Simulation summary

Tl2SiS3 [P-1]; r2SCAN+rVV10 shifted to the HSE06 gap; long-wavelength index of refraction: 2.55; ε_inf: 6.50; refractive index at 589 nm: 2.75; long-wavelength refractive-index anisotropy: 0.156; Δn at 589 nm: 0.206; V-number: 9.1
Rh2AuAl8 [C2/m, no. 12]; r²SCAN; plasma energy ħω_p: 4.21 eV; rms Fermi velocity ⟨v_F²⟩^(1/2): 7.58 ×10⁵ m/s; ρλ: 22.2 ×10⁻¹⁶ Ω m²; min. plasma freq.: 3.22 eV; largest principal plasma frequency: 4.91 eV; resistivity–mean free path product along the best axis: 17.0 ×10⁻¹⁶ Ω m²
TaPdCuIn [F-43m, no. 216]; vdW-DF-cx; second-order elastic constant C44: 94.56 GPa; VRH Poisson's ratio: 0.388
CdMgSSe [R3m, no. 160]; PBEsol; lowest optical-branch frequency at the BZ center (negative for an imaginary mode): 30.74 cm^-1